Computed values

LDA run on ordered YAs0.5P0.5 (#123) finished: unit cell volume (4 atoms) = 89.21 Å³
PBEsol run on VRh2Be (#225) finished: conventional cell volume = 193.0 Å³, number of atoms in the cell = 16
PBEsol run on WAlC2 (#156) finished: volume of the conventional unit cell = 50.04 Å³, number of formula units Z = 1
HSE03 run on ScCdNi4 (#216) finished: cell volume = 318.8 Å³, number of atoms in the cell = 24, volume per atom = 13.28 Å³
r2SCAN run on CaLaFe2O6 (#2) finished: volume of the unit cell (Z = 2) = 229.2 Å³
PET-OMat-S (machine-learned potential) run on CaCdVO4 (Cm) finished: cell volume = 199.7 Å³, number of atoms in the cell = 14, volume per atom = 14.26 Å³
PBE+U run on Ba3VCr2O9 (P63/mmc) finished: unit cell volume (Z = 2) = 393.3 Å³
r2SCAN run on NbIr2B2 (#160) finished: cell volume V (hexagonal axes, 15 atoms) = 187.2 Å³
PBEsol run on bcc Ru finished: cell volume = 27.48 Å³, number of atoms in the cell = 2
r²SCAN+U+rVV10 run on Fe2O3 (#33) finished: cell volume V (Z = 8) = 423.6 Å³, volume per atom = 10.59 Å³
r²SCAN+rVV10 run on C9H11ClN6O2 (#4) finished: conventional cell volume = 557.4 Å³, number of formula units Z = 2
r2SCAN run on Sc5Ag4Al (#123) finished: unit cell volume = 198.3 Å³, number of atoms in the cell = 10
WC run on CdTe finished: cell volume (Z = 4) = 271.4 Å³
MACE-MPA-0 (machine-learned potential) run on ZrGeSb (#129) finished: cell volume (Z = 2) = 125.7 Å³
r²SCAN+rVV10 run on CmSI (#166) finished: unit cell volume (hexagonal axes) = 585.2 Å³, number of atoms in the cell = 18, volume per atom = 32.51 Å³
PBEsol run on InNiF3 (#221) finished: volume of the conventional unit cell (5 atoms) = 65.90 Å³, volume per atom = 13.18 Å³
r2SCAN run on NaAlAs2O7 (P21/c) finished: unit cell volume = 513.5 Å³, number of formula units Z = 4, volume per atom = 11.67 Å³
r2SCAN run on TiCoGe (#62) finished: unit cell volume = 164.4 Å³, number of atoms in the cell = 12
PBEsol run on Ti3Nb3Pt2 (#25) finished: conventional cell volume = 129.6 Å³, number of atoms in the cell = 8
PBE run on double perovskite Ca3WO6 finished: unit cell volume (20 atoms) = 264.7 Å³
r2SCAN run on SrIn2As2 (#194) finished: unit-cell volume (Z = 2) = 285.1 Å³
PET-OMAD-S (machine-learned potential) run on Li2PtIn (F-43m) finished: unit cell volume = 249.4 Å³, number of formula units Z = 4, volume per atom = 15.59 Å³
r2SCAN run on MgScAu2 (#194) finished: unit cell volume = 153.8 Å³, number of formula units Z = 2
r2SCAN run on Nb3Si2 (#127) finished: volume of the conventional unit cell = 158.8 Å³, number of atoms in the cell = 10